Task: estimate the r2SCAN result for Co₂TiIn (space group Fm3̄m, #225).
Answer: volume of the conventional unit cell 224.6 Å³, number of formula units Z 4 and volume per atom 14.04 Å³

Q: What does r2SCAN give for FeWB₄ (space group Immm, #71) (remark: doubtful)?
A: The cell volume is 101.9 Å³ and the number of formula units Z is 2.